Calculated properties

Crystal & Method & Shortest film–substrate distance [Å] & Dipole-induced potential shift at the interface [eV] \\
\hline
cubic ZnGa$_2$O$_4$(100) covered by tetragonal CoPt(001) & r2SCAN+rVV10 & 1.86 & -0.926 \\
tetragonal FeGa$_3$(101) covered by cubic LaZn(110) & r2SCAN+rVV10 & 2.38 & -1.49 \\